Calculated properties

crystal & space group & theory & unit cell volume (hexagonal axes) [Å³] & number of formula units Z & volume per atom [Å³] \\
\hline
indium vanadium iodide (InVI3) & R-3, no. 148 & r2SCAN+rVV10 & 1102 & 6 & 36.75 \\